Formula	Space group	Theory	Unit cell volume (hexagonal axes) [Å³]	Number of atoms in the cell
CaIrGaMg	R3m	r²SCAN	266.8	12